With DFT (r2SCAN), we obtain for Zr3Pd3Zn2Al (Amm2) a permittivity at 633 nm (ε1) of -2.4 and a permittivity at 633 nm (ε2) of 27.
Calculations on the Pd-Cu-Ag compound Pd3CuAg2 (P-3m1, trigonal) with DFT (r2SCAN) yield a permittivity at 633 nm (ε1) of -7.6 and a permittivity at 633 nm (ε2) of 17.
With DFT (r2SCAN), we obtain for the Mg-Cu-Zn compound Mg2Cu4Zn3 (C2/m, monoclinic) a permittivity at 633 nm (ε1) of -7.8 and a permittivity at 633 nm (ε2) of 11.
Calculations on the Ta-Ir-Pd compound Ta2IrPd (P4/mmm, tetragonal) with DFT (r2SCAN) yield a permittivity at 633 nm (ε1) of -2.4 and a permittivity at 633 nm (ε2) of 23.
Calculations on the Sr-Ir-Sn compound SrIr4Sn6 (I-42m, tetragonal) with DFT (r2SCAN) yield a permittivity at 633 nm (ε1) of 19 and a permittivity at 633 nm (ε2) of 9.9.
Calculations on the Y-Fe-Al compound YFe8Al4 (I4/mmm, tetragonal) with DFT (r2SCAN) yield a permittivity at 633 nm (ε1) of -9.5 and a permittivity at 633 nm (ε2) of 19.
With r2SCAN+rVV10, we obtain for the Y-Hf-Bi compound Y3HfBi5 (P6_3/mcm, hexagonal) a permittivity at 633 nm (ε1) of 9.4 and a permittivity at 633 nm (ε2) of 25.
With DFT (r2SCAN), we obtain for MnGe (P6/mmm) a permittivity at 633 nm (ε1) of 5.7 and a permittivity at 633 nm (ε2) of 22.
With DFT (r2SCAN), we obtain for Zn7Al3 (C2/m) a permittivity at 633 nm (ε1) of -25 and a permittivity at 633 nm (ε2) of 7.6.
Calculations on calcium tantalum boride (CaTaB4) (P6/mmm, hexagonal) with DFT (r2SCAN) yield a permittivity at 633 nm (ε1) of 4.2 and a permittivity at 633 nm (ε2) of 19.
With DFT (r2SCAN), we obtain for yttrium platinum aluminum silicide (YPt2AlSi) (P4/nmm, tetragonal) a permittivity at 633 nm (ε1) of -6.1 and a permittivity at 633 nm (ε2) of 9.6.
With DFT (r2SCAN), we obtain for the Sr-Pt-Ag-In compound Sr2PtAgIn4 (Amm2, orthorhombic) a permittivity at 633 nm (ε1) of -1.5 and a permittivity at 633 nm (ε2) of 19.
Calculations on the Mg-Hf-Au-Zn compound MgHfAuZn (F-43m, cubic) with DFT (r2SCAN) yield a permittivity at 633 nm (ε1) of -4.6 and a permittivity at 633 nm (ε2) of 13.
With DFT (r2SCAN), we obtain for the Sc-Zr-Ir compound Sc2ZrIr9 (P4/mmm, tetragonal) a permittivity at 633 nm (ε1) of -6.4 and a permittivity at 633 nm (ε2) of 28.
With DFT (r2SCAN), we obtain for pyrite-type PtSb2 a permittivity at 633 nm (ε1) of 23 and a permittivity at 633 nm (ε2) of 31.
Calculations on the Ca-Mg-Au compound CaMg4Au (Pmma, orthorhombic) with DFT (r2SCAN) yield a permittivity at 633 nm (ε1) of -17 and a permittivity at 633 nm (ε2) of 15.
Calculations on the Sr-Ag-Ga-Al compound SrAgGaAl2 (Imm2, orthorhombic) with DFT (r2SCAN) yield a permittivity at 633 nm (ε1) of 4.3 and a permittivity at 633 nm (ε2) of 18.
With DFT (r2SCAN), we obtain for TiAsTe (Immm) a permittivity at 633 nm (ε1) of 8.6 and a permittivity at 633 nm (ε2) of 20.
Calculations on PdAuGe2 (P21/m) with DFT (r2SCAN) yield a permittivity at 633 nm (ε1) of -11 and a permittivity at 633 nm (ε2) of 25.
With DFT (r2SCAN), we obtain for cerium magnesium silicide (Ce6Mg23Si) (Fm-3m, cubic) a permittivity at 633 nm (ε1) of -6.8 and a permittivity at 633 nm (ε2) of 17.
With DFT (r2SCAN), we obtain for the Sr-Ir-Al compound Sr2Ir2Al (C2/c, monoclinic) a permittivity at 633 nm (ε1) of 2.6 and a permittivity at 633 nm (ε2) of 15.
With DFT (r2SCAN), we obtain for ordered Zr0.8Ti0.2 (Ibam, orthorhombic) a permittivity at 633 nm (ε1) of -0.41 and a permittivity at 633 nm (ε2) of 24.
Calculations on calcium aluminum phosphide (Ca3Al3P) (P2_1/m, monoclinic) with DFT (r2SCAN) yield a permittivity at 633 nm (ε1) of 11 and a permittivity at 633 nm (ε2) of 20.
Calculations on the Ag-Au-Sn compound Ag2AuSn4 (C2/m, monoclinic) with DFT (r2SCAN) yield a permittivity at 633 nm (ε1) of -22 and a permittivity at 633 nm (ε2) of 21.